Computed values

tetragonal RuIrSr4 (P4/mmm) by OFR2 => cell volume 184.9 Å³, number of atoms in the cell 6
tetragonal Ru3Ti2Y (P4/mmm) by PET-OMat-S (machine-learned potential) => unit-cell volume 97.43 Å³, number of formula units Z 1
rock-salt tin selenide (Fm-3m) by DFT (PBEsol) => unit cell volume 210.8 Å³, number of atoms in the cell 8, volume per atom 26.35 Å³
CsTa3WSi8N16 (P-6m2) by DFT (r2SCAN) => unit cell volume 383.1 Å³, number of atoms in the cell 29
MnPtHfO6 (P42nm) by r2SCAN+U => unit cell volume 196.7 Å³, number of atoms in the cell 18
cubic HfO2 (Fm-3m) by WC => unit cell volume 128.2 Å³, number of formula units Z 4
monoclinic MnLaF5 (C2/c) by r2SCAN+U => cell volume V (Z = 4) 484.7 Å³
rhombohedral YAgF2I2 (R3m) by optB88-vdW => cell volume V (hexagonal axes, 18 atoms) 491.0 Å³
orthorhombic indium phosphide (Pnnm) by r2SCAN+rVV10 => conventional cell volume 211.5 Å³, number of atoms in the cell 8
Be3N2 (P63/mmc) by DFT (r2SCAN) => volume of the unit cell (10 atoms) 67.80 Å³, volume per atom 6.780 Å³
monoclinic Na3Fr2Cl5 (C2/m) by PET-MAD-S 1.6 (machine-learned potential) => conventional cell volume (Z = 2) 624.6 Å³
2H-SiC (P63mc) by PET-OMAD-S (machine-learned potential) => unit cell volume 41.42 Å³, number of formula units Z 2